Calculated properties

## Cs2ZnRu(CN)6 [Fm-3m]
DFT (r2SCAN) results
elastic constant (C11): 102 GPa
elastic constant (C12): 41.5 GPa
elastic constant (C44): 3.8 GPa

## TaNbWC3 (tantalum niobium tungsten carbide) [Fmm2]
hybrid DFT (HSE06) results
theoretical band gap: 0.00 eV

## 2H-WSe2 [P63/mmc], substitutional P impurity at the Se site adjacent to a substitutional Mo impurity at the W site (PSe–MoW)
DFT (r2SCAN) results
lowest energy found relative to the nearest pair (charge -1, 4.14 Å apart): -0.02 eV
lowest energy found relative to the nearest pair (charge -1, 4.81 Å apart): -0.01 eV
lowest energy found relative to the nearest pair (charge -1, 5.28 Å apart): -0.03 eV

## CsTlThTe3 (cesium thallium thorium telluride) [P21/m]
r2SCAN+rVV10 results
electrons per atom (filled shells, Th 5f): 0.6
band centre from the valence band top (filled shells, Th 5f): -1.31 eV
electrons per atom (filled shells, Te 5s): 1.7
band centre from the valence band top (filled shells, Te 5s): -10.34 eV
electrons per atom (filled shells, Te 5p): 4.5
band centre from the valence band top (filled shells, Te 5p): -1.83 eV

## Ba5V5O14 (barium vanadium oxide) [P-3m1], (01-11) facet
DFT (r2SCAN) results
remark: may be polar
surface energy: 0.91 J/m2

## Y3TaO7 (yttrium tantalum oxide) [P1]
DFT (r2SCAN) results
electron mass (at 5° from b): 2.9 m_e
electron mass (at 27° from the normal to the bc plane): 18 m_e
electron mass (at 23° from [101]): 25 m_e

## LaPuN3 (lanthanum plutonium nitride) [P-1]
DFT (r2SCAN) results
sizes of spin moments (with spin-orbit coupling, Pu): 1.71 μB
net spin moment (with spin-orbit coupling): 1.87 μB per formula unit

## Tl2CeP2S7 [P21/c]
r2SCAN+rVV10 results
sizes of spin moments (with spin-orbit coupling, Ce): 0.97 μB
net spin moment (with spin-orbit coupling): 0.99 μB per formula unit

## C15b CaMgNi4
DFT (r2SCAN) results
net magnetic moment: 0.23 μB/atom

## GaPOS3 [P1], -2.4% strain applied along the [001] axis
DFT (r2SCAN) results
lowest optical phonon at the zone centre (negative if imaginary): 97.39 cm⁻¹
mean electronic relative permittivity: 4.474
long-wavelength refractive index (mean over directions): 2.115

## W2GeP [P4mm]
DFT (r2SCAN) results
lowest optical phonon at the zone centre (negative if imaginary): 140.7 cm⁻¹

## orthorhombic inverse perovskite Sr3SiO, O on the Si site (OSi)
DD-RSH-CAM results
remark: further charges may be stable
transition level above valence band (+1/0): 0.30 eV
transition level below conduction band (+1/0): 0.35 eV

## PaNiAs (protactinium nickel arsenide) [P-6m2]
DFT (r2SCAN) results
states at the Fermi level per eV per atom of its element (Pa 6d): 0.20
states at the Fermi level per eV per atom of its element (Pa 5f): 0.28
states at the Fermi level per eV per atom of its element (Ni 3d): 0.037
states at the Fermi level per eV per atom of its element (As 4s): 0.001
states at the Fermi level per eV per atom of its element (As 4p): 0.006

## intermetallic Pd4Au3Sn2 [C2/m]
PET-OMAD-S (machine-learned potential) results
bulk modulus: 152 GPa

## intermetallic VFe5 [P4/mmm]
DFT (r2SCAN) results
mean Bader basin volume (V): 10.2 Å³
mean Bader basin volume (Fe): 12.3 Å³

## Sr3TiMo2O9 (strontium titanium molybdenum oxide) [C2]
r2SCAN+U and PBEsol+U results
largest longitudinal e: 0.73 C/m²
largest longitudinal d: 2.6 pC/N
largest shear d: 4.5 pC/N
size of hydrostatic d: 2.0 pC/N
largest longitudinal g: 8.5 mV m/N
largest thickness coupling k2: 0.5 %